DFT results

compound; symmetry; case; theory; remark; result
orthorhombic Ag2SbTe2Se; Cmc21; -; r2SCAN+rVV10; -; ρλ along the worst axis 42.6 ×10⁻¹⁶ Ω m²
Pd2Ga on 4H-SiC(000-1); -; -; r2SCAN with HSE06 band edges; this method failed its lab check; "n-SBH 1.30 eV; p-SBH 1.84 eV"
rhombohedral LiPu3Br8; R-3m; -; r2SCAN+rVV10; -; volume 32.4 Å³ per atom
orthorhombic ZrP2O7; Pnnm; -; r2SCAN; -; formation energy from the elements -2.84 eV/atom
V3Sb(100) (Pm-3n) on a GeS(001) (Pnma) substrate; -; -; r2SCAN+rVV10; this method failed a lab check: work of separation; work of separation per unit area 2.44 J/m^2
tetragonal Li5Pt2Si; P-4m2; -; r2SCAN; -; "ε_2^inter(0.5 eV) 93; ε_2^inter(0.75 eV) 52; ε_2^inter(1 eV) 33; ε_2^inter(1.25 eV) 24; ε_2^inter(1.5 eV) 24; ε_2^inter(2 eV) 11"
tetragonal SrLa2Mn2O7; I4/mmm; -; r2SCAN+U; -; "ε_2^inter(3 eV) 0.85; ε_2^inter(5 eV) 1.3"
rhombohedral BaSrMgRh; R3m; -; r2SCAN+rVV10; -; electronic density of states at the Fermi level N(E_F) 0.66 per eV per atom
triclinic CsSe3; P-1; +0.8% strain applied along the [001] axis; HSE06; -; theoretical minimum vertical band gap 1.854 eV
BeGeP2; I-42d; -; DD-r2SCANH with spin-orbit coupling; -; theoretical band gap E_g 1.62 eV
ScMgPdAg; F-43m; -; r2SCAN; metallic, and in good metals electrons carry most of the heat; "B/G 3.01; speed of sound (longitudinal) 4.57 km s⁻¹; transverse elastic wave velocity v_t 2.20 km s⁻¹; mean sound velocity v_m 2.47 km s⁻¹; Θ_D 281 K; lower limit of lattice thermal conductivity 0.73 W/m·K"
cubic KSrGeNbO6; F-43m; temperature: 300; r2SCAN; -; "LTC in the direction of easiest heat flow at 300 K from the phonon Boltzmann equation at the r2SCAN level 8.94 W/m·K; isotope-pure κ_ph at T = 300 K, averaged over directions (BTE, r2SCAN) 9.06 W/m·K; Γ_4ph/Γ_total of heat-carrying phonons at 300 K (r2SCAN, BTE) 7.0 %; phonon MFP at 50% of cumulative κ_L at 300 K from the Boltzmann transport equation with r2SCAN 16.5 nm; lattice thermal conductivity κ_a at 300 K from r2SCAN BTE calculations 8.94 W/m·K; lattice thermal conductivity along the b axis at 300 K (BTE, r2SCAN) 8.94 W/m·K"
orthorhombic RbNaMgP2O7; Cmc21; -; r2SCAN; -; "ΔE_hull 6 meV atom⁻¹; E_coh 5.13 eV/atom; density ρ 2.75 g/cm^3"
hexagonal TaGe2; P6222; -; r2SCAN; -; "abs(C_Q) for Ge 44.4 MHz; highest zero-field quadrupole resonance frequency of the Ge nuclei 7.15 MHz"
cubic Cu6TaNbSe8; F-43m; V(Ta) defect, growth conditions giving the lowest defect formation energy; r2SCAN with HSE06 band edges; -; "defect formation energy at the valence band maximum (q = -1) 2.96 eV; defect formation energy at the valence band maximum (q = -2) 4.80 eV; defect formation energy at the valence band maximum (q = -3) 7.58 eV"
orthorhombic Y2TiCo2; Immm; -; r2SCAN; -; net magnetic moment μ 0.00 μ_B/atom